Computed values

When FeSe$_{4}$Zn$_{3}$ in Pmm2 (carriers: holes) is calculated with HSE06 with spin-orbit coupling where it matters, at 300 K (remark: without spin-orbit coupling), the m*$_{DOS}$,h (HSE06) is 0.93 mₑ.